With r2SCAN + spin-orbit coupling, we obtain for dimanganese nitride (P42/mnm, #136) an anisotropy constant K of -0.28 MJ/m³ and a MAE of -0.030 meV per magnetic atom.
Calculations on KLi6BiO6 (R-3m) (at 600 K) with r2SCAN yield a median phonon MFP for thermal transport of 18 nm, a median velocity of the phonons responsible for heat conduction of 3.1 km/s and a κ-weighted median phonon relaxation time of 6.6 ps.